{"compound": "BaCdAsH", "space_group": "P4/nmm", "method": "DFT (r2SCAN)", "volume of the unit cell [Å³]": 186.7, "number of formula units Z": 2}
{"compound": "orthorhombic Au3Hf", "space_group": "No. 59", "method": "BLYP", "volume of the unit cell [Å³]": 156.6, "number of formula units Z": 2, "volume per atom [Å³]": 19.57}
{"compound": "Co2CuAl4", "space_group": "C2/m", "method": "PET-OMat-S (machine-learned potential)", "volume of the unit cell [Å³]": 190.3, "number of atoms in the cell": 14}
{"compound": "scheelite-type calcium selenate", "method": "r2SCAN+rVV10", "volume of the unit cell [Å³]": 292.8, "number of atoms in the cell": 24}
{"compound": "monoclinic Mo2Sr3O7", "space_group": "No. 15", "method": "r2SCAN+U", "volume of the unit cell [Å³]": 663.4, "number of formula units Z": 4}
{"compound": "hexagonal Ga5Cd", "space_group": "No. 187", "method": "DFT (LDA)", "volume of the unit cell [Å³]": 107.5, "number of formula units Z": 1}
{"compound": "Sc4Ir7Si6", "space_group": "Im-3m", "method": "DFT (r2SCAN)", "volume of the unit cell (34 atoms) [Å³]": 516.5, "volume per atom [Å³]": 15.19}
{"compound": "Mg2Ir2Ge", "space_group": "P4/mbm", "method": "DFT (r2SCAN)", "volume of the unit cell [Å³]": 168.4, "number of formula units Z": 2}
{"compound": "cubic Nb3AsN", "space_group": "No. 221", "method": "DFT (r2SCAN)", "volume of the unit cell [Å³]": 74.70, "number of atoms in the cell": 5, "volume per atom [Å³]": 14.94}
{"compound": "rhombohedral AlInS3", "space_group": "No. 148", "method": "DFT (PBEsol)", "volume of the unit cell (hexagonal axes, Z = 6) [Å³]": 582.0, "volume per atom [Å³]": 19.40}
{"compound": "Nb9Rh26Pd9", "space_group": "Cm", "method": "DFT (r2SCAN)", "volume of the unit cell [Å³]": 1281, "number of formula units Z": 2}
{"compound": "beta-gallium sesquiselenide", "method": "PET-OMAD-S+D3(BJ) (machine-learned potential)", "volume of the unit cell (20 atoms) [Å³]": 460.4, "volume per atom [Å³]": 23.02}
{"compound": "orthorhombic GaInSTe", "space_group": "No. 46", "method": "DFT (r2SCAN)", "volume of the unit cell [Å³]": 451.1, "number of formula units Z": 4}
{"compound": "monoclinic Zr2HfSe3Te2S", "space_group": "No. 8", "method": "r2SCAN+D3(BJ)", "volume of the unit cell [Å³]": 495.2, "number of atoms in the cell": 18}
{"compound": "trigonal Pd2ZrO6", "space_group": "No. 162", "method": "hybrid DFT (HSE06)", "volume of the unit cell [Å³]": 100.4, "number of atoms in the cell": 9}
{"compound": "hexagonal Zn2GdLiGe2", "space_group": "No. 194", "method": "DFT (r2SCAN)", "volume of the unit cell [Å³]": 214.0, "number of formula units Z": 2, "volume per atom [Å³]": 17.83}